* VWNi6 (Pmm2): r2SCAN G 99 GPa, Young's modulus 263 GPa
* Ba2PtZn (Amm2): PBEsol (remark: without LO-TO splitting) highest Γ-point phonon frequency 168 cm^-1
* WMoRuRh (P4mm), 3/3 superlattice: r2SCAN near-Fermi-level density of states (DOS, window half-width ≈ 0.4 eV) 0.752 states/eV per atom
* Cu₂CdSi₀.₇₅Ge₀.₂₅S₄ (Pmn2₁), disordered solid solution: r2SCAN formation energy -0.61 eV per atom
* MgZn₄O₅ (P3m1): r2SCAN ab-plane hole mass 1.5 m₀
* Rb₃TlCr₂O₈ (P-3m1): r2SCAN E_above_hull 26 meV/atom, cohesive energy 4.40 eV per atom, density ρ 4.33 g/cm3, formation energy with SOC -1.959 eV per atom
* BaRh₂In₂ (C2/m): r2SCAN real part of the relative permittivity at 633 nm -5.4, optical dielectric constant (imaginary part, 633 nm) 19
* K₆CoSe₄ (P6₃mc), Co 2p3/2 XPS peak: HSE06 core-electron binding energy (CEBE) measured from the VB top 776.91 eV